Crystal  Space group  Case  Method  Remark  Result
ZrBa2H8  Pnma, no. 62  -  hybrid DFT (HSE06)  -  calculated minimum direct energy gap 4.02 eV; calculated electronic band gap Eg with SOC included 3.84 eV
lithium aluminum diselenide  I-42d, no. 122  -2.4% uniaxial strain along [100]  TASK  doubtful  hole effective mass mh* harmonically averaged over directions 0.725 m0
C10H12Cl2CuN4O2  P-1, no. 2  -  r²SCAN+rVV10  -  formation energy per atom -0.2 eV per atom
Pt5NiP  P4/mmm, no. 123  -  DFT (r2SCAN)  -  cohesive energy Ec 5.45 eV per atom; density 17.09 g/cm³; heat of formation with spin-orbit effects included -0.222 eV per atom
LiRbTe  P4/nmm, no. 129  -  DFT-PBEsol  -  orientationally averaged refractive index in the long-wavelength limit 2.145; linear birefringence (e-ray index minus o-ray index) -0.094
ScAsS3  Pnma, no. 62  at 300 K  r²SCAN+rVV10  -  ω at 50% κph accumulation (100 nm grains) 79 cm^-1; ω at 90% κph accumulation (100 nm grains) 165 cm^-1
kyawthuite (bismuth antimonate)  C2/c, no. 15  -  DFT (r2SCAN)  -  average linear TEC at T = 1000 K 10.5 ppm/°C
SnInAg2Ba  Imm2, no. 44  -  DFT (r2SCAN)  -  unsigned quadrupole coupling constant (QCC) of In 91.5 MHz; highest nuclear quadrupole resonance frequency of indium 15.2 MHz; Vzz(Sn) 6.00 ×10²¹ V/m²; quadrupole asymmetry parameter for tin 0.49
C10H18O4Pb  P-1, no. 2  -  r²SCAN+rVV10  -  elastic constant C11 18.8 GPa; elastic constant C12 8.5 GPa; elastic constant C13 8.8 GPa; elastic constant C22 29.3 GPa; elastic constant C23 5.5 GPa; elastic constant C33 34.6 GPa
amorphous Si0.7Ba0.2La0.1O1.361N0.259  -  -  r²SCAN+rVV10  a learned potential made the glass; this method failed its lab check; its conductivities tend to be low  κAF at 300 K 0.667 W/m-K; heat diffusivity at 300 K 0.361 mm²/s
LiC2O2  C2/m, no. 12  V_O center, site 4h at 0 0.26 0.5, in the growth that favours it most  r²SCAN with HSE06 band edges  -  E_form (EF at midgap) 2.43 eV
Ga3ZnBa  I-4m2, no. 119  -  DFT-PBEsol  -  bulk modulus K 55 GPa